NiAs-type BiPt in P6_3/mmc by r²SCAN => shear modulus 32 GPa, Young's modulus E 88 GPa
tetragonal BiTi2Hf in P4/mmm by r²SCAN => formation energy -0.14 eV per atom
KMnF4·H2O in C2/c, (11-1) surface, ending in H over K by r²SCAN+U => specific surface energy 0.24 J/m2
cubic AlMn4Ti3 in Im-3m by r²SCAN => maximum local moment m_max 2.22 Bohr magnetons, magnetization 0.53 T, unsigned degree of spin polarisation at E_F 71 %
MgCr2B6 in Immm by r²SCAN => magnetization M 0.00 Bohr magnetons per atom
cubic Li13P4N10Br3 in Fm-3m by HSE06 => ε_inf 3.54, real part of the refractive index 1.88, n_max − n_min 0.000, electronic zero-frequency reflectivity R(0) 0.094, α_e 37.5 Å³ per formula unit
AgCl (110) with a SrMg2Bi2 (10-11) overlayer by r²SCAN+rVV10 => ideal work of separation 1.10 J/m2, shortest interatomic distance across the interface 2.43 angstrom, interface dipole barrier -1.01 eV
tetragonal AuCuV in P4/nmm by r²SCAN => formation energy -0.02 eV per atom
rhombohedral PtSe2 in R-3m by HSE06+SOC => intrinsic a-axis conductivity per unit relaxation time (σ_a/τ) at T = 600 K 0.010 ×10¹⁸ per Ω m s, intrinsic a-axis conductivity per unit relaxation time (σ_a/τ) at T = 900 K 0.22 ×10¹⁸ per Ω m s, conductivity-to-relaxation-time ratio (undoped, c direction, 600 K) 0.013 ×10¹⁸ per Ω m s, conductivity-to-relaxation-time ratio (undoped, c direction, 900 K) 0.24 ×10¹⁸ per Ω m s
cubic ordered Cd0.25Zn0.75Te in P-43m, substitutional aluminum on the zinc site, at the chemical potential limit most favorable to the defect by r²SCAN+rVV10 with HSE06 band edges => E_form at the VBM (q = +1) -0.86 eV, E_form at the VBM (q = 0) 1.16 eV, E_form at the VBM (q = -1) 3.58 eV
tetragonal AmLa4N5 in I4 by r²SCAN => maximum sphere-projected spin moment 5.28 Bohr magnetons
Pnnm CaBr2(110) on P-4m2 Si3Ge(112) [diamond structure (110)] by r²SCAN+rVV10 with HSE06 band edges => VBO (CaBr2 − Si3Ge) -2.63 eV, CBO (CaBr2 − Si3Ge) 2.43 eV
PbGe2Si5 in I-42m by GLLB-SC => harmonic average of the effective mass of holes over crystal directions 0.162 m_0
rhombohedral AlLaO3, complex formed by substitutional silicon on the aluminum site and a missing lanthanum atom by HSE06 (remark: the host may rearrange around Si_Al–v_La(+2); a lower state of Si_Al–v_La(+2) may be missing) => complex binding energy (Si_{Al}⁺¹ + v_{La}⁺¹ ⇌ (Si_{Al}–v_{La})⁺², > 0 is attractive) 0.20 eV
orthorhombic W5Ta6Ge in Immm by r²SCAN => free-carrier plasma frequency 4.04 eV, square root of the mean-square Fermi velocity 4.36 ×10⁵ m/s, λ × ρ_0 14.4 ×10⁻¹⁶ Ω m², ħω_p,min 3.70 eV, maximum plasma energy ħω_p 4.35 eV, ρ × λ (best axis) 11.8 ×10⁻¹⁶ Ω m²
rhombohedral PtNiF6 in R-3 by AM05 => maximum local spin moment 1.584 Bohr magnetons